[r²SCAN] Na2PdPtCuAg (space group P-1, triclinic), (100) surface plane: molecular H2O adsorption energy (DFT, r2SCAN) = -0.65 eV
[r²SCAN] Ni5GeSi (space group P4/mmm, tetragonal), (113) surface plane: molecular H2O adsorption energy (DFT, r2SCAN) = -0.74 eV
[r²SCAN] γ′-tetranickel nitride, (100) surface plane: molecular H2O adsorption energy (DFT, r2SCAN) = -0.74 eV